DFT results

crystal & symmetry & case & method & remark & result \\
\hline
tetragonal ZrGeO$_4$ (zirconium germanate) & I4$_1$/a & Zr vacancy, in the growth that favours it most & r2SCAN with HSE06 band edges & further charges may be stable & defect formation energy of the +3 charge state for E$_F$ at the valence band edge 4.74 eV; defect formation energy of the +2 charge state for E$_F$ at the valence band edge 5.80 eV; defect formation energy of the +1 charge state for E$_F$ at the valence band edge 6.82 eV; defect formation energy of the 0 charge state for E$_F$ at the valence band edge 8.14 eV; defect formation energy of the -1 charge state for E$_F$ at the valence band edge 10.43 eV; defect formation energy of the -2 charge state for E$_F$ at the valence band edge 12.04 eV \\
Na3Ni2HfO6 & C2/m & - & r2SCAN+U & - & density of states at the Fermi level with spin-orbit coupling 0.17 per eV per atom \\
rhombohedral MgS (magnesium sulphide) & R3m & Fe at the Mg position, site 3a at 0 0 0, in the growth that favours it most & r2SCAN with HSE06 band edges & - & defect formation energy at mid-gap 0.41 eV \\
orthorhombic MoW$_{14}$Ta & Cmmm & - & DFT (r2SCAN) & - & reflectivity for light of wavelength 450 nm 52 %; reflectivity for light of wavelength 550 nm 55 %; reflectivity for light of wavelength 633 nm 56 %; reflectivity for light of wavelength 650 nm 57 % \\
Li2TlAgCl6 & R3 & - & DFT (r2SCAN) & - & distance to the convex hull 6 meV atom⁻¹; cohesive energy (E$_{coh}$) 2.89 eV atom⁻¹; density 4.01 g/cm³; formation energy with SOC -1.295 eV atom⁻¹ \\
BaO$_2$(001) with a ScPt$_3$(100) overlayer & - & - & r2SCAN+rVV10 & - & minimum interfacial distance 2.02 Å; interface dipole potential step ΔV 3.11 eV \\
scheelite-type strontium molybdate & - & (101) surface plane, terminated by Sr over O, from the bulk band edges & hybrid DFT (HSE06) & - & surface EA 1.55 eV \\
tetragonal ZnIr$_4$Y$_5$ & P4/mmm & - & DFT (r2SCAN) & - & bandgap calculated with spin–orbit coupling (SOC) 0.00 eV \\
trigonal Ga$_3$Sr$_3$SbSi$_2$O$_{14}$ & P321 & Sb vacancy & r2SCAN with HSE06 band edges & - & (4−/5−) CTL above the VBM 3.98 eV; (4−/5−) CTL below the CBM 1.54 eV \\
monoclinic Nb$_4$Li$_2$O$_{11}$ & C2/m & - & r2SCAN+rVV10 & - & mean atoms-in-molecules (AIM) charge on Li 0.93 e; mean atoms-in-molecules (AIM) charge on Nb 2.80 e; mean atoms-in-molecules (AIM) charge on O -1.19 e \\
NbCrRuZn & F-43m & - & DFT (r2SCAN) & - & σ$_{abs}$/V for a small spherical nanoparticle in water at λ = 400–700 nm 7.1 μm²/μm³; σ$_{abs}$/V for a small spherical nanoparticle in water at λ = 700–1350 nm 2.1 μm²/μm³ \\
tetragonal Zr$_6$Ba$_2$BBr$_{17}$ & I4/m & - & r2SCAN+rVV10 shifted to the HSE06 gap & - & calculated energy difference ΔE (absorption onset minus band gap) 0.05 eV; energy at which direct absorption first reaches 10 per micrometre 1.80 eV; linear absorption coefficient (direct transitions, 589 nm) 0.00 per μm; ideal PCE at 0.5 μm absorber thickness (direct transitions only) 17.5 % \\